InAl2P2As in P3m1; PET-OMAD-S (machine-learned potential); V/N 22.8 Å³ per atom
monoclinic KTl2InF6 (potassium thallium indium fluoride) in P21/c, No. 14; HSE06; calculated direct band gap 5.45 eV